First-principles data

At the HSE06+D3(BJ) level, In2Ga2S3Se (space group Cm) shows a cell volume V (16 atoms) of 380.6 Å³.
According to LDA, PbGe<sub>2</sub>SeTe<sub>2</sub> (space group P3m1) has a unit cell volume of 156.1 Å³, a number of formula units Z of 1 and a volume per atom of 26.01 Å³.
At the r2SCAN level, V<sub>5</sub>Ru<sub>2</sub>Pt<sub>3</sub> (space group Cmmm) shows a cell volume of 559.2 Å³ and a number of formula units Z of 4.
According to r2SCAN, Ni<sub>2</sub>Cu<sub>4</sub>Al (space group R3m) has a cell volume (hexagonal axes) of 242.7 Å³ and a number of formula units Z of 3.
According to PET-OMat-S+D3(BJ) (machine-learned potential), InGa<sub>3</sub>Sb<sub>4</sub> (space group P-43m) has a unit cell volume (8 atoms) of 242.4 Å³.
At the r²SCAN+rVV10 level, Cs2Zr5N6 (space group P-3) shows a cell volume V (Z = 3) of 1120 Å³.
At the r2SCAN level, CdPbO<sub>3</sub> (space group R-3) shows a unit cell volume (hexagonal axes, 30 atoms) of 420.0 Å³ and a volume per atom of 14.00 Å³.
At the LDA level, InAl<sub>2</sub>GaS<sub>6</sub> (space group R3) shows a unit cell volume (hexagonal axes) of 541.1 Å³ and a number of formula units Z of 3.